Simulation summary

1. Ba<sub>2</sub>SrWO<sub>6</sub> (space group #12), V<sub>O</sub>, site 8j at 0.04 0.27 0.32: DD-RSH-CAM (remark: further charges may be stable) double donor level (2+/+) above E<sub>v</sub> 4.56 eV, double donor level (2+/+) below E<sub>c</sub> 1.05 eV, donor level (+/0) above E<sub>v</sub> 5.05 eV